Computed values

crystal	symmetry	system	functional	remark	result
zircon-type hafnium(IV) silicate	-	phosphorus–fluorine defect pair (P$_{Si}$–F$_{O}$)	HSE	-	metastable E(2+/1+) - E$_{VBM}$ 4.43 eV; metastable E$_{CBM}$ - E(2+/1+) 2.81 eV; metastable E(1+/0) - E$_{VBM}$ 3.23 eV; metastable E$_{CBM}$ - E(1+/0) 4.01 eV; metastable E(0/1-) - E$_{VBM}$ 6.99 eV; metastable E$_{CBM}$ - E(0/1-) 0.25 eV
calcium difluoride (CaF$_{2}$)	Fm-3m	hydrogen–vacancy defect pair (H$_{i}$–Vac$_{F}$)	HSE	the atom fills the vacancy	metastable E(1+/0) - E$_{VBM}$ 3.52 eV; metastable E$_{CBM}$ - E(1+/0) 5.93 eV
monoclinic hafnium(IV) oxide	P2$_{1}$/c	strontium–indium defect pair (Sr$_{Hf}$–In$_{Hf}$)	PBE0	-	metastable E(2-/3-) - E$_{VBM}$ 2.06 eV
α-beryllium monoxide	-	hydrogen–vacancy defect pair (H$_{i}$–Vac$_{O}$)	HSE	-	metastable E(0/1-) - E$_{VBM}$ 6.75 eV; metastable E$_{CBM}$ - E(0/1-) 2.83 eV; metastable E(1-/2-) - E$_{VBM}$ 8.67 eV; metastable E$_{CBM}$ - E(1-/2-) 0.90 eV; metastable E(2-/3-) - E$_{VBM}$ 8.11 eV; metastable E$_{CBM}$ - E(2-/3-) 1.46 eV
θ-aluminum(III) oxide	C2/m	vacancy–magnesium defect pair (Vac$_{Al}$–Mg$_{Al}$)	r²SCAN	the host may rearrange around Mg_Al–v_Al(+1); Mg_Al–v_Al can rearrange into a lower defect	metastable E(1+/0) - E$_{VBM}$ 0.04 eV
α-quartz silicon(IV) oxide	P3$_{2}$21	vacancy–sulfur defect pair (Vac$_{Si}$–S$_{O}$)	r²SCAN	-	metastable E(2+/1+) - E$_{VBM}$ 3.95 eV; metastable E(1+/0) - E$_{VBM}$ 1.92 eV; metastable E(0/1-) - E$_{VBM}$ 4.55 eV; metastable E(1-/2-) - E$_{VBM}$ 4.44 eV; metastable E(2-/3-) - E$_{VBM}$ 6.23 eV
h-boron nitride	P6$_{3}$/mmc	vacancy–carbon defect pair (Vac$_{B}$–C$_{N}$)	HSE	C_N–v_B(+1) can rearrange into a lower defect; C_N–v_B(0) can rearrange into a lower defect; C_N–v_B can rearrange into a lower defect	metastable E(1+/0) - E$_{VBM}$ 2.97 eV; metastable E$_{CBM}$ - E(1+/0) 2.58 eV
β-Ga2O3	C2/m	N on O's site next to Zn on Ga's site	HSE	the host may rearrange around N_O–Zn_Ga(+4)	metastable E(5+/4+) - E$_{VBM}$ 0.14 eV; metastable E$_{CBM}$ - E(5+/4+) 4.05 eV